Task: estimate the DFT (r2SCAN) result for Cu3Si (space group Cmmm).
Answer: unscreened free-carrier plasma energy ħω_p 7.85 eV, minimum Drude plasma frequency over polarization directions 7.36 eV, position of the lowest plasmon resonance 16.91 eV, Q_LSP (−ε′/ε″) at 633 nm 0.67, α_s (opaque sample) 27 % and visible light transmittance of a 10 nm film 22 %

Q: What does DFT (r2SCAN) give for HfN4ScY2 (space group No. 10)?
A: The unscreened free-carrier plasma energy ħω_p is 5.01 eV, the minimum Drude plasma frequency over polarization directions is 4.87 eV, the position of the lowest plasmon resonance is 1.84 eV, the threshold photon energy ħω_ib for interband absorption is 0.55 eV, the optical transparency window width ΔE above the plasmon is 0.79 eV and the α_s (opaque sample) is 48 %.

Task: estimate the DFT (r2SCAN) result for Ag8Ga6Mg (space group No. 148).
Answer: unscreened free-carrier plasma energy ħω_p 5.41 eV, minimum Drude plasma frequency over polarization directions 5.18 eV, position of the lowest plasmon resonance 10.24 eV, Q_LSP (−ε′/ε″) at 633 nm 1.2, α_s (opaque sample) 21 % and visible light transmittance of a 10 nm film 20 %

Q: What does r2SCAN+rVV10 give for BaPSb (space group No. 11)?
A: The unscreened free-carrier plasma energy ħω_p is 3.45 eV, the minimum Drude plasma frequency over polarization directions is 0.68 eV, the position of the lowest plasmon resonance is 11.98 eV, the Q_LSP (−ε′/ε″) at 633 nm is 0.33 and the α_s (opaque sample) is 52 %.

Q: What does DFT (r2SCAN) give for Al2CuNi2PtTi2 (space group No. 115)?
A: The unscreened free-carrier plasma energy ħω_p is 3.82 eV, the minimum Drude plasma frequency over polarization directions is 3.72 eV, the position of the lowest plasmon resonance is 16.22 eV, the α_s (opaque sample) is 47 %, the visible light transmittance of a 10 nm film is 27 % and the hyperbolic bandwidth is 0.00 eV.

Q: What does DFT (r2SCAN) give for AlMg3Sr (space group No. 11)?
A: The unscreened free-carrier plasma energy ħω_p is 3.61 eV, the minimum Drude plasma frequency over polarization directions is 3.04 eV, the position of the lowest plasmon resonance is 10.57 eV, the Q_LSP (−ε′/ε″) at 633 nm is 0.51, the α_s (opaque sample) is 32 % and the visible light transmittance of a 10 nm film is 20 %.

Task: estimate the DFT (r2SCAN) result for Ag2Pd3Y2 (space group No. 12).
Answer: unscreened free-carrier plasma energy ħω_p 3.89 eV, minimum Drude plasma frequency over polarization directions 3.49 eV, position of the lowest plasmon resonance 10.28 eV, α_s (opaque sample) 47 %, visible light transmittance of a 10 nm film 36 % and hyperbolic bandwidth 0.00 eV

Task: estimate the DFT (r2SCAN) result for Cu2HfIn2Pt2Zr (space group No. 115).
Answer: unscreened free-carrier plasma energy ħω_p 3.32 eV, minimum Drude plasma frequency over polarization directions 3.26 eV, position of the lowest plasmon resonance 13.36 eV, α_s (opaque sample) 49 %, visible light transmittance of a 10 nm film 31 % and hyperbolic bandwidth 0.00 eV

Task: estimate the DFT (r2SCAN) result for In5MgSn2 (space group No. 55).
Answer: unscreened free-carrier plasma energy ħω_p 7.50 eV, minimum Drude plasma frequency over polarization directions 7.13 eV, position of the lowest plasmon resonance 11.70 eV, Q_LSP (−ε′/ε″) at 633 nm 2.1, α_s (opaque sample) 11 % and visible light transmittance of a 10 nm film 13 %

Q: What does DFT (r2SCAN) give for Co3Zn2 (space group R-3m)?
A: The unscreened free-carrier plasma energy ħω_p is 4.33 eV, the position of the lowest plasmon resonance is 13.49 eV, the Q_LSP (−ε′/ε″) at 633 nm is 0.22, the α_s (opaque sample) is 35 %, the visible light transmittance of a 10 nm film is 18 % and the hyperbolic bandwidth is 0.00 eV.

Q: What does DFT (r2SCAN) give for AlMnV (space group No. 129)?
A: The unscreened free-carrier plasma energy ħω_p is 3.68 eV, the minimum Drude plasma frequency over polarization directions is 2.34 eV, the position of the lowest plasmon resonance is 16.86 eV, the α_s (opaque sample) is 44 %, the visible light transmittance of a 10 nm film is 18 % and the hyperbolic bandwidth is 0.00 eV.

Task: estimate the DFT (r2SCAN) result for La2Ru2Sn (space group No. 15).
Answer: unscreened free-carrier plasma energy ħω_p 1.99 eV, minimum Drude plasma frequency over polarization directions 1.50 eV, position of the lowest plasmon resonance 12.02 eV, α_s (opaque sample) 43 %, visible light transmittance of a 10 nm film 19 % and hyperbolic bandwidth 0.00 eV

Task: estimate the DFT (r2SCAN) result for YSc2Pt (space group Cmcm).
Answer: unscreened free-carrier plasma energy ħω_p 1.98 eV, minimum Drude plasma frequency over polarization directions 1.83 eV, position of the lowest plasmon resonance 12.11 eV, Q_LSP (−ε′/ε″) at 633 nm 0.02, α_s (opaque sample) 48 % and visible light transmittance of a 10 nm film 33 %

Q: What does DFT (r2SCAN) give for MgSc2Zr2 (space group No. 164)?
A: The unscreened free-carrier plasma energy ħω_p is 2.49 eV, the minimum Drude plasma frequency over polarization directions is 0.91 eV, the position of the lowest plasmon resonance is 9.62 eV, the Q_LSP (−ε′/ε″) at 633 nm is 0.18, the α_s (opaque sample) is 38 % and the visible light transmittance of a 10 nm film is 21 %.

Q: What does DFT (r2SCAN) give for Ir4MgSn3Y2 (space group No. 115)?
A: The unscreened free-carrier plasma energy ħω_p is 3.78 eV, the minimum Drude plasma frequency over polarization directions is 3.25 eV, the position of the lowest plasmon resonance is 15.65 eV, the α_s (opaque sample) is 45 %, the visible light transmittance of a 10 nm film is 27 % and the hyperbolic bandwidth is 0.00 eV.

Task: estimate the DFT (r2SCAN) result for Au2MgSr (space group No. 166).
Answer: unscreened free-carrier plasma energy ħω_p 5.59 eV, minimum Drude plasma frequency over polarization directions 3.91 eV, position of the lowest plasmon resonance 7.50 eV, Q_LSP (−ε′/ε″) at 633 nm 0.96, α_s (opaque sample) 34 % and visible light transmittance of a 10 nm film 42 %

Q: What does DFT (r2SCAN) give for CGe3Tb5 (space group No. 193)?
A: The unscreened free-carrier plasma energy ħω_p is 1.85 eV, the minimum Drude plasma frequency over polarization directions is 1.07 eV, the position of the lowest plasmon resonance is 15.21 eV, the α_s (opaque sample) is 54 %, the visible light transmittance of a 10 nm film is 29 % and the hyperbolic bandwidth is 0.00 eV.

Q: What does DFT (r2SCAN) give for AlPd6Sc2 (space group No. 166)?
A: The unscreened free-carrier plasma energy ħω_p is 4.80 eV, the minimum Drude plasma frequency over polarization directions is 3.85 eV, the position of the lowest plasmon resonance is 8.71 eV, the α_s (opaque sample) is 40 %, the visible light transmittance of a 10 nm film is 18 % and the hyperbolic bandwidth is 0.00 eV.

Q: What does r2SCAN+rVV10 give for Cl3CsSc (space group No. 194)?
A: The unscreened free-carrier plasma energy ħω_p is 2.15 eV, the minimum Drude plasma frequency over polarization directions is 0.76 eV, the position of the lowest plasmon resonance is 1.97 eV, the threshold photon energy ħω_ib for interband absorption is 6.08 eV, the optical transparency window width ΔE above the plasmon is 4.11 eV and the α_s (opaque sample) is 77 %.

Task: estimate the DFT (r2SCAN) result for DyGe2Pd2 (space group No. 139).
Answer: unscreened free-carrier plasma energy ħω_p 5.52 eV, minimum Drude plasma frequency over polarization directions 4.65 eV, position of the lowest plasmon resonance 14.95 eV, Q_LSP (−ε′/ε″) at 633 nm 0.42, α_s (opaque sample) 41 % and visible light transmittance of a 10 nm film 45 %

Q: What does DFT (r2SCAN) give for InPtSc2 (space group No. 123)?
A: The unscreened free-carrier plasma energy ħω_p is 4.73 eV, the minimum Drude plasma frequency over polarization directions is 4.57 eV, the position of the lowest plasmon resonance is 11.85 eV, the Q_LSP (−ε′/ε″) at 633 nm is 0.09, the α_s (opaque sample) is 45 % and the visible light transmittance of a 10 nm film is 34 %.

Task: estimate the DFT (r2SCAN) result for InPtRh2 (space group No. 139).
Answer: unscreened free-carrier plasma energy ħω_p 3.87 eV, minimum Drude plasma frequency over polarization directions 3.81 eV, position of the lowest plasmon resonance 20.70 eV, Q_LSP (−ε′/ε″) at 633 nm 0.28, α_s (opaque sample) 34 % and visible light transmittance of a 10 nm film 16 %

Q: What does DFT (r2SCAN) give for Au2GeY (space group No. 63)?
A: The unscreened free-carrier plasma energy ħω_p is 3.70 eV, the minimum Drude plasma frequency over polarization directions is 2.90 eV, the position of the lowest plasmon resonance is 12.99 eV, the α_s (opaque sample) is 46 %, the visible light transmittance of a 10 nm film is 17 % and the hyperbolic bandwidth is 0.00 eV.

Task: estimate the DFT (r2SCAN) result for Cu6Zn8Al (space group R-3).
Answer: unscreened free-carrier plasma energy ħω_p 7.25 eV, minimum Drude plasma frequency over polarization directions 6.92 eV, position of the lowest plasmon resonance 13.36 eV, Q_LSP (−ε′/ε″) at 633 nm 0.77, α_s (opaque sample) 26 % and visible light transmittance of a 10 nm film 29 %

Task: estimate the DFT (r2SCAN) result for Cu2ScZn4 (space group No. 139).
Answer: unscreened free-carrier plasma energy ħω_p 5.28 eV, minimum Drude plasma frequency over polarization directions 5.02 eV, position of the lowest plasmon resonance 13.35 eV, Q_LSP (−ε′/ε″) at 633 nm 0.19, α_s (opaque sample) 38 % and visible light transmittance of a 10 nm film 26 %

Task: estimate the DFT (r2SCAN) result for MgNi12B5 (space group Immm).
Answer: unscreened free-carrier plasma energy ħω_p 2.39 eV, minimum Drude plasma frequency over polarization directions 2.11 eV, position of the lowest plasmon resonance 18.47 eV, Q_LSP (−ε′/ε″) at 633 nm 0.28, α_s (opaque sample) 37 % and visible light transmittance of a 10 nm film 23 %

Q: What does DFT (r2SCAN) give for NbCuGa2 (space group P4/mmm)?
A: The unscreened free-carrier plasma energy ħω_p is 5.04 eV, the minimum Drude plasma frequency over polarization directions is 4.95 eV, the position of the lowest plasmon resonance is 16.31 eV, the α_s (opaque sample) is 50 %, the visible light transmittance of a 10 nm film is 27 % and the hyperbolic bandwidth is 0.00 eV.

Task: estimate the DFT (r2SCAN) result for Ga5Rh2 (space group No. 15).
Answer: unscreened free-carrier plasma energy ħω_p 3.08 eV, minimum Drude plasma frequency over polarization directions 2.45 eV, position of the lowest plasmon resonance 15.93 eV, α_s (opaque sample) 44 %, visible light transmittance of a 10 nm film 20 % and hyperbolic bandwidth 0.00 eV

Task: estimate the DFT (r2SCAN) result for Ag4Ga2Zn5 (space group No. 12).
Answer: unscreened free-carrier plasma energy ħω_p 6.94 eV, minimum Drude plasma frequency over polarization directions 6.75 eV, position of the lowest plasmon resonance 10.68 eV, Q_LSP (−ε′/ε″) at 633 nm 1.2, α_s (opaque sample) 19 % and visible light transmittance of a 10 nm film 15 %

Q: What does r2SCAN+rVV10 give for Nb2MoS6 (space group C2/m)?
A: The unscreened free-carrier plasma energy ħω_p is 1.56 eV, the minimum Drude plasma frequency over polarization directions is 0.92 eV, the position of the lowest plasmon resonance is 21.64 eV, the α_s (opaque sample) is 62 %, the visible light transmittance of a 10 nm film is 32 % and the hyperbolic bandwidth is 0.11 eV.

Q: What does DFT (r2SCAN) give for Au2Sc3Zn (space group No. 164)?
A: The unscreened free-carrier plasma energy ħω_p is 3.63 eV, the minimum Drude plasma frequency over polarization directions is 3.05 eV, the position of the lowest plasmon resonance is 12.38 eV, the Q_LSP (−ε′/ε″) at 633 nm is 0.06, the α_s (opaque sample) is 45 % and the visible light transmittance of a 10 nm film is 45 %.

Task: estimate the DFT (r2SCAN) result for BLa2Pt4 (space group No. 11).
Answer: unscreened free-carrier plasma energy ħω_p 3.43 eV, minimum Drude plasma frequency over polarization directions 1.80 eV, position of the lowest plasmon resonance 11.11 eV, α_s (opaque sample) 45 %, visible light transmittance of a 10 nm film 31 % and hyperbolic bandwidth 0.00 eV